DFT results

| formula | space group | functional | result |
|---|---|---|---|
| ZnCaSrF₆ | P3̄1c, #163 | r2SCAN meta-GGA | static dielectric constant 8.4 |
| ordered Cs₀.₅Rb₀.₅YSe₂ | P6̄m2, #187 | r2SCAN+rVV10 | hole mass (in the ab plane) 0.62 m_e |